| Crystal | Symmetry | Functional | Result |
|---|---|---|---|
| SbSBr | Pnma | PBE | cell volume V 372.5 Å³; number of formula units Z 4 |
| Sn2TiS3Se3 | P3m1 | LDA | cell volume V (Z = 1) 196.0 Å³ |
| LiNbO3 | P4mm | vdW-DF3-opt1 | cell volume V (5 atoms) 62.16 Å³ |
| RuCuTi2 | Fm-3m | HSE06 | cell volume V 229.1 Å³; number of atoms in the cell 16 |